Calculated properties

We ran r2SCAN on Ca9La2O9 (I4/mmm) and found that its volume is 16.0 Å³/atom.

We ran r2SCAN on the (100) face of orthorhombic BFe3 (Pnma) (outermost layer Fe, subsurface B) and found that its surface energy is 2.93 J/m2.

When Pb(001) on Al-ended V2AlC(0001) (211 MAX structure) is calculated with r2SCAN+rVV10, the work of separation is 1.36 J/m², the work of adhesion (at most twice the metal's surface energy) is 0.93 J/m², the contact angle is 0 degrees and the spacing is 2.58 Å.

We ran r2SCAN+U on Ba2MnO6Ti (R-3m) and found that its elastic constant (C11) is 254 GPa, its elastic constant (C12) is 84.1 GPa, its elastic constant (C13) is 70.2 GPa, its elastic constant (C33) is 305 GPa, its elastic constant (C44) is 60.3 GPa and its elastic constant (C14) is 0.9 GPa.

We ran r2SCAN on the (01-11) face of In3Pd2 (P-3m1) (outermost layer In, subsurface Pd) and found that its work function is 4.21 eV.

We ran r2SCAN with HSE06 band edges on a F(O) center in HT-clinoenstatite MgO3Si (at (0.12, 0.25, 0.16), Wyckoff 8f) and found that its zero phonon line (hole capture at charge -1) is 5.36 eV, its relaxation energy (hole capture at charge -1) is 1.87 eV, its mean phonon energy (hole capture at charge -1) is 67 meV, its lower bound on the Huang Rhys factor (hole capture at charge -1) is 27.9, its classical barrier to nonradiative capture (hole capture at charge -1) is 1.63 eV and its emission peak if radiative (hole capture at charge -1) is 3.49 eV.

We ran r2SCAN on BLaPtRh3 (P6/mmm) and found that its states at the Fermi level is 0.80 per eV per atom.

When electrons in Ga3AsTe2Se (Cm) is calculated with r2SCAN + spin-orbit coupling (remark: The undoped crystal's own electrons and holes change the coefficient by 10 μV/K or more up to 10¹⁸ per cm³ at 900 K, and the second set's often at heavier doping and lower temperature too. Those values hang on the gap, and on giving electrons and holes the same relaxation time. r2SCAN usually makes a gap too narrow. HSE06 gives these bands a gap of 1.31 eV), the highest power factor over relaxation time (with a coefficient of at least 100 microvolt per K, 300 K) is 7.4 ×10¹⁰ W/(m K² s).